First-principles data

| formula | space group | functional | remark | total spin moment [μB per formula unit] |
|---|---|---|---|---|
| trigonal ReNbTe₄ (rhenium niobium telluride) | P3m1 | rev-vdW-DF2 | another spin order may be lower | 0.85 |
| rhombohedral Sb₂PoTe₂ | R3̄m | r2SCAN+rVV10 | - | 0.00 |